| Crystal | Space group | Theory | Result |
|---|---|---|---|
| Y2Cr3Si4 | Cmcm | r²SCAN | formation energy -0.57 eV/atom |
| Sc8Zn2In | C2/m | r²SCAN | quadrupole coupling size (In) 63.4 MHz; highest NQR line (In) 10.5 MHz |
| ordered BaHf0.5Ti0.5O3 | P4mm | Boltzmann equation in the hybrid HSE06 | share of the lattice thermal conductivity that is tunnelling between modes at 300 K by the Boltzmann equation in HSE06 5.72 %; ratio of the best direction's lattice thermal conductivity to the worst's at 300 K by the Boltzmann equation in HSE06 1.05; lattice thermal conductivity in its worst direction at 300 K by the Boltzmann equation in HSE06 6.01 W/(m K); mean width of the phonons, as a share of their frequency, in HSE06 at 300 K 2.0 %; mean lattice thermal conductivity in HSE06 at 300 K 6.21 W/(m K) |
| BeAg2SnS4 | I-42m | vdW-DF3-opt2 | formation energy -0.50 eV/atom |